Within DFT-r2SCAN, La7Zn3 in C2/m is found to have a second-order elastic constant C11 of 67.6 GPa, a second-order elastic constant C12 of 24.1 GPa, a second-order elastic constant C13 of 23.9 GPa, a second-order elastic constant C22 of 54.4 GPa, a second-order elastic constant C23 of 25.1 GPa and a second-order elastic constant C33 of 51.5 GPa. Within DFT-r2SCAN, AgP2 (silver diphosphide) in P2_1/c is found to have a second-order elastic constant C11 of 116 GPa, a second-order elastic constant C12 of 53.8 GPa, a second-order elastic constant C13 of 60.2 GPa, a second-order elastic constant C22 of 111 GPa, a second-order elastic constant C23 of 48.6 GPa and a second-order elastic constant C33 of 106 GPa. Within DFT-r2SCAN, MgZn2TeO6 in C2/c is found to have a second-order elastic constant C44 of 50.3 GPa, a second-order elastic constant C55 of 36.7 GPa, a second-order elastic constant C66 of 46.8 GPa, a second-order elastic constant C15 of 40.4 GPa, a second-order elastic constant C25 of 10.5 GPa and a second-order elastic constant C35 of 9.0 GPa. AuTa2F12 in P-1 was studied in r2SCAN+rVV10, where its second-order elastic constant C45 equals -2.0 GPa, its second-order elastic constant C46 equals -2.4 GPa and its second-order elastic constant C56 equals -2.0 GPa. BaY2O2 in I4/mmm was studied in r2SCAN+rVV10, where its second-order elastic constant C11 equals 86.2 GPa, its second-order elastic constant C12 equals 14.7 GPa, its second-order elastic constant C13 equals 17.6 GPa, its second-order elastic constant C33 equals 57.1 GPa, its second-order elastic constant C44 equals 7.4 GPa and its second-order elastic constant C66 equals 44.2 GPa. Within DFT-r2SCAN, Sc3NiGa2Al3 in P-62m is found to have a second-order elastic constant C11 of 200 GPa, a second-order elastic constant C12 of 48.9 GPa, a second-order elastic constant C13 of 64.1 GPa, a second-order elastic constant C33 of 187 GPa and a second-order elastic constant C44 of 104 GPa. Within DFT-r2SCAN, Ba3Au2Si4 in C2/m is found to have a second-order elastic constant C46 of -1.4 GPa. Within r2SCAN+rVV10, LiInI4 (lithium tetraiodoindate) in P2_1/c is found to have a second-order elastic constant C46 of -0.6 GPa. Within DFT-r2SCAN, Mg3NiRh2 in Cmmm is found to have a second-order elastic constant C44 of 80.2 GPa, a second-order elastic constant C55 of 80.9 GPa and a second-order elastic constant C66 of 44.4 GPa. Sr5P4 in Cmce was studied in r2SCAN+rVV10, where its second-order elastic constant C11 equals 97.2 GPa, its second-order elastic constant C12 equals 20.6 GPa, its second-order elastic constant C13 equals 22.1 GPa, its second-order elastic constant C22 equals 98.7 GPa, its second-order elastic constant C23 equals 24.8 GPa and its second-order elastic constant C33 equals 95.6 GPa. Within DFT-r2SCAN, Sc3Zr2TiN6 in C2/m is found to have a second-order elastic constant C46 of 0.3 GPa. Sc6MgAg5 in Immm was studied in DFT-r2SCAN, where its second-order elastic constant C11 equals 138 GPa, its second-order elastic constant C12 equals 66.3 GPa, its second-order elastic constant C13 equals 39.8 GPa, its second-order elastic constant C22 equals 106 GPa, its second-order elastic constant C23 equals 68.1 GPa and its second-order elastic constant C33 equals 135 GPa. Within r2SCAN+rVV10, AuSeO3 in P-1 is found to have a second-order elastic constant C24 of -5.4 GPa, a second-order elastic constant C25 of -0.2 GPa, a second-order elastic constant C26 of 0.7 GPa, a second-order elastic constant C34 of 0.2 GPa, a second-order elastic constant C35 of 0.6 GPa and a second-order elastic constant C36 of -4.2 GPa. Mn2Zn5Ga in Pbam was studied in DFT-r2SCAN, where its second-order elastic constant C44 equals 74.6 GPa, its second-order elastic constant C55 equals 55.5 GPa and its second-order elastic constant C66 equals 52.9 GPa. Within DFT-r2SCAN, Sr3Ca2Mg in Cmmm is found to have a second-order elastic constant C44 of 14.3 GPa, a second-order elastic constant C55 of 14.7 GPa and a second-order elastic constant C66 of 5.7 GPa. Within r2SCAN and PBEsol+U, BaFe2S3 in Pm is found to have a second-order elastic constant C44 of 22.3 GPa, a second-order elastic constant C55 of 14.8 GPa, a second-order elastic constant C66 of 21.8 GPa, a second-order elastic constant C15 of 5.0 GPa, a second-order elastic constant C25 of 2.5 GPa and a second-order elastic constant C35 of 4.7 GPa. Within DFT-r2SCAN, Sr2Mg3Si4 in C2/m is found to have a second-order elastic constant C44 of 39.9 GPa, a second-order elastic constant C55 of 39.4 GPa, a second-order elastic constant C66 of 38.4 GPa, a second-order elastic constant C15 of -3.4 GPa, a second-order elastic constant C25 of 4.9 GPa and a second-order elastic constant C35 of -4.0 GPa. Within DFT-r2SCAN, Zr3PtCu2Al3 in P-62m is found to have a second-order elastic constant C11 of 232 GPa, a second-order elastic constant C12 of 81.8 GPa, a second-order elastic constant C13 of 107 GPa, a second-order elastic constant C33 of 223 GPa and a second-order elastic constant C44 of 106 GPa. Sr2PdCuGa4 in Amm2 was studied in DFT-r2SCAN, where its second-order elastic constant C11 equals 99.2 GPa, its second-order elastic constant C12 equals 53.9 GPa, its second-order elastic constant C13 equals 29.1 GPa, its second-order elastic constant C22 equals 122 GPa, its second-order elastic constant C23 equals 31.6 GPa and its second-order elastic constant C33 equals 80.0 GPa. MgZnF4 in Pnc2 was studied in DFT-r2SCAN, where its second-order elastic constant C44 equals 60.3 GPa, its second-order elastic constant C55 equals 40.9 GPa and its second-order elastic constant C66 equals 51.7 GPa. Within r2SCAN+U, Zn4CoO5 in P3m1 is found to have a second-order elastic constant C11 of 207 GPa, a second-order elastic constant C12 of 128 GPa, a second-order elastic constant C13 of 113 GPa, a second-order elastic constant C33 of 218 GPa, a second-order elastic constant C44 of 36.1 GPa and a second-order elastic constant C14 of -0.9 GPa. Within DFT-r2SCAN, GeTa2O6 in Cc is found to have a second-order elastic constant C44 of 119 GPa, a second-order elastic constant C55 of 56.9 GPa, a second-order elastic constant C66 of 63.9 GPa, a second-order elastic constant C15 of 13.2 GPa, a second-order elastic constant C25 of 9.5 GPa and a second-order elastic constant C35 of 18.2 GPa. Within DFT-r2SCAN, La5Zn4Ga in P4/mmm is found to have a second-order elastic constant C11 of 72.5 GPa, a second-order elastic constant C12 of 37.9 GPa, a second-order elastic constant C13 of 38.2 GPa, a second-order elastic constant C33 of 73.6 GPa, a second-order elastic constant C44 of 34.0 GPa and a second-order elastic constant C66 of 37.2 GPa. Within DFT-r2SCAN, La3In7 in Cmmm is found to have a second-order elastic constant C44 of 27.6 GPa, a second-order elastic constant C55 of 37.5 GPa and a second-order elastic constant C66 of 24.6 GPa. YNi5Si3 in Pnma was studied in DFT-r2SCAN, where its second-order elastic constant C44 equals 114 GPa, its second-order elastic constant C55 equals 72.0 GPa and its second-order elastic constant C66 equals 66.4 GPa. Within DFT-r2SCAN, ScSnF7 in P2_1 is found to have a second-order elastic constant C11 of 68.4 GPa, a second-order elastic constant C12 of 16.2 GPa, a second-order elastic constant C13 of 20.0 GPa, a second-order elastic constant C22 of 69.4 GPa, a second-order elastic constant C23 of 21.4 GPa and a second-order elastic constant C33 of 115 GPa. Within DFT-r2SCAN, EuAuIn in Pnma is found to have a second-order elastic constant C44 of 36.0 GPa, a second-order elastic constant C55 of 13.6 GPa and a second-order elastic constant C66 of 16.9 GPa. Mg7Zr in I4/mmm was studied in DFT-r2SCAN, where its second-order elastic constant C11 equals 70.5 GPa, its second-order elastic constant C12 equals 34.1 GPa, its second-order elastic constant C13 equals 36.1 GPa, its second-order elastic constant C33 equals 63.9 GPa, its second-order elastic constant C44 equals 51.7 GPa and its second-order elastic constant C66 equals 42.5 GPa. Within DFT-r2SCAN, Sr3Ag2In4 in C2/m is found to have a second-order elastic constant C46 of -3.1 GPa. Within DFT-r2SCAN, Sc3CoAl in C2/m is found to have a second-order elastic constant C46 of 15.0 GPa. BaTi4Te8 in R-3m was studied in r2SCAN+rVV10, where its second-order elastic constant C11 equals 67.1 GPa, its second-order elastic constant C12 equals 16.3 GPa, its second-order elastic constant C13 equals 15.3 GPa, its second-order elastic constant C33 equals 35.7 GPa, its second-order elastic constant C44 equals 12.1 GPa and its second-order elastic constant C14 equals -6.6 GPa. Within DFT-r2SCAN, Ru3Al2Si3 in P-1 is found to have a second-order elastic constant C45 of -0.3 GPa, a second-order elastic constant C46 of 7.5 GPa and a second-order elastic constant C56 of 5.0 GPa.